* Mo2O4(P2O7) in Pnma, tantalum incorporated on the molybdenum sublattice, crystallographic site 4c, frac. coords. [0.25, 0.25, 0.48]: r²SCAN with HSE06 band edges (remark: further charges may be stable) ZPL position for electron capture by a center of charge 0 2.37 eV, Franck-Condon shift d_FC for capture of an electron by a center of charge 0 1.74 eV, average phonon energy ⟨ħω⟩ for electron trapping at a defect of charge 0 68 meV, classical NMP barrier (e⁻ capture, initial charge state 0) 0.06 eV
* α-V2O5: r²SCAN+rVV10 Pugh's ductility index (B/G) 1.99, longitudinal sound velocity 6.15 km s⁻¹, transverse sound velocity 3.37 km s⁻¹, mean sound velocity v_m 3.76 km s⁻¹, T_D 485 K, glass limit of κ_lat 1.3 W/(m K)
* MgCd2S3 in Imm2, missing magnesium atom: r²SCAN with HSE06 band edges (remark: further charges may be stable) ZPL position for electron capture by a center of charge -1 1.19 eV, Franck-Condon shift d_FC for capture of an electron by a center of charge -1 0.61 eV, average phonon energy ⟨ħω⟩ for electron trapping at a defect of charge -1 23 meV, lower bound on the HR factor for electron capture at charge -1 26.0, classical NMP barrier (e⁻ capture, initial charge state -1) 0.14 eV, PL peak position for radiative electron capture by the -1 charge state 0.58 eV
* MgAlB4 in Immm: DFT-r2SCAN main component V_zz of the EFG tensor at Mg -0.35 ×10²¹ V/m², (V_xx − V_yy)/V_zz at the Mg site 0.75, magnitude of C_Q(Mg) 1.68 MHz, maximum magnesium nuclear quadrupole resonance (NQR) frequency 0.463 MHz, main component V_zz of the EFG tensor at Al 0.56 ×10²¹ V/m², (V_xx − V_yy)/V_zz at the Al site 0.87
* Sc3TaRu4 in I4/mmm: DFT-r2SCAN elastic modulus c11 299 GPa, elastic modulus c12 154 GPa, elastic modulus c13 102 GPa, elastic modulus c33 329 GPa, elastic modulus c44 69.5 GPa, elastic modulus c66 124 GPa
* Ag3PSe4 in Pmn21, holes: HSE06+SOC thermoelectric power at 300 K and a carrier density of 1e+18 cm⁻³ 606 uV/K, thermoelectric power at 300 K and a carrier density of 1e+19 cm⁻³ 409 uV/K, thermoelectric power at 300 K and a carrier density of 1e+20 cm⁻³ 219 uV/K, thermoelectric power at 300 K and a carrier density of 1e+21 cm⁻³ 72 uV/K
* double perovskite Ca3TeO6, carbon incorporated on the oxygen sublattice, site multiplicity 4, Wyckoff letter e, coordinates 0.26 0.73 0.43: r²SCAN with HSE06 band edges ZPL position for electron capture by a center of charge +4 2.91 eV, Franck-Condon shift d_FC for capture of an electron by a center of charge +4 1.65 eV, average phonon energy ⟨ħω⟩ for electron trapping at a defect of charge +4 45 meV, lower bound on the HR factor for electron capture at charge +4 36.6, classical NMP barrier (e⁻ capture, initial charge state +4) 0.24 eV, PL peak position for radiative electron capture by the +4 charge state 1.26 eV
* Ag4SF4 in C2/m: DFT-r2SCAN real part of the dielectric function at 633 nm -0.81, imaginary part of the dielectric constant at a wavelength of 633 nm 2.6
* C15H10N2S in P-1: r²SCAN+rVV10 m_e* (DOS) 2.8 mₑ, N_c at 300 K 1.2e+20 cm^-3, spacing of the two lowest CBs 0.08 eV, hole effective mass 14 mₑ, effective hole mass for density of states calculations 7.4 mₑ, VB effective density of states at 300 K 5e+20 cm^-3
* CaRh2O4 in Pnma: DFT-r2SCAN energy above the ground-state hull 0.0 meV per atom, cohesive energy of the solid 5.14 eV atom⁻¹, volumetric mass density 6.79 g/cm3
* YAuSi2 in Cmcm: DFT-r2SCAN average imaginary part of the interband relative permittivity (800–2500 nm) 34
* SrSn5Cl12 in C2/m, 119Sn Mössbauer spectrum: r²SCAN+rVV10 mean isomer shift δ with respect to CaSnO3 or SnO2 4.40 mm/s
* Tl2AsBi in I-42d: DFT (LDA) lowest optical phonon frequency at Γ (imaginary shown as negative) 13.94 cm⁻¹
* Sr3Fe2O8 in C2/m: DFT-r2SCAN energy above the ground-state hull 59 meV per atom, cohesive energy of the solid 5.07 eV atom⁻¹, volumetric mass density 4.69 g/cm3
* ordered crystalline InGaZnO4, Br_{i} migration, q = -1: DFT-HSE06 (remark: r2SCAN's barrier changed by -0.40 eV from the smaller supercell to the larger, so it may not be converged in the cell's size; In r2SCAN another form that isn't compact lies up to 0.2 eV below the one that the barrier counts from) energy barrier for migration along [0 1 0] 1.13 eV
* Mg30AlVO32 in P4/mmm: r²SCAN+U magnitude of C_Q(V) 1.07 MHz, maximum vanadium nuclear quadrupole resonance (NQR) frequency 0.228 MHz
* Eu2Te4O11 in C2/c: DFT-r2SCAN occupation n_5d per Eu atom 1.1, DOS-weighted average of E − E_VBM over occupied Eu 5d states -3.32 eV, occupation n_4f per Eu atom 6.2, DOS-weighted average of E − E_VBM over occupied Eu 4f states -1.07 eV, occupation n_5s per Te atom 1.3, DOS-weighted average of E − E_VBM over occupied Te 5s states -8.18 eV
* ordered Cd0.5Zn0.5S in P-4m2, absolute temperature 300 K: DFT-r2SCAN phonon frequency below which 50% of the heat is carried for a grain size of 100 nm 58 cm⁻¹, phonon frequency below which 90% of the heat is carried for a grain size of 100 nm 123 cm⁻¹
* YCrO4 in I41/a: r²SCAN+U energy above the ground-state hull 10 meV per atom, volumetric mass density 4.83 g/cm3
* UPt4Au(110) slab in F-43m, half a plane of Pt termination above UPt2Au: DFT-r2SCAN μ_loc (topmost U atoms) 1.94 Bohr magnetons
* Be(H2PO2)2 in P4_12_12: r²SCAN+rVV10 and r²SCAN ν of the strongest IR band 1161 cm⁻¹, IR intensity of the most intense mode 805 km/mol, total IR intensity 5217 km/mol, highest infrared-active longitudinal optical mode frequency 2483 cm⁻¹
* CoRhSe4 in P2/m: r²SCAN+rVV10 volume 18.5 Å³ per atom
* Y2ScPt2In3 in Amm2: DFT-r2SCAN ρλ product along the least favorable axis 29.8 ×10⁻¹⁶ Ω m²
* ordered Zr0.5Ti0.5Se2 in P2/m: DFT-HSE06 computed minimum vertical gap between the valence and conduction bands 0.64 eV, computed fundamental gap including spin–orbit effects 0.24 eV, computed direct band gap with SOC 0.46 eV